CHGNet 0.3.0 (machine-learned potential) run on TiTaC2 (R-3m) finished: cell volume V (hexagonal axes, 24 atoms) = 258.5 Å³
r2SCAN+D4 run on alpha-NaFeO2-type KBiSe2 finished: cell volume V (hexagonal axes) = 361.9 Å³, number of formula units Z = 3, volume per atom = 30.16 Å³
PBE run on monoclinic As1 B4 N3 (Cm, monoclinic) finished: cell volume V = 124.5 Å³, number of atoms in the cell = 16, volume per atom = 7.780 Å³
r²SCAN run on WCuPtNi (I-4m2) finished: cell volume V = 105.4 Å³, number of atoms in the cell = 8, volume per atom = 13.18 Å³